{"compound": "Ti3WGa2", "space_group": "P4/mmm", "method": "DFT (r2SCAN)", "unscreened Drude ħω_p [eV]": 2.83, "smallest principal Drude plasma energy ħω_p [eV]": 1.80, "first (lowest) plasmon energy [eV]": 18.97, "total solar absorptance of an opaque surface [%]": 45, "visible light transmittance of a 10 nm film [%]": 17, "hyperbolic spectral bandwidth Δ(ħω) [eV]": 0.00}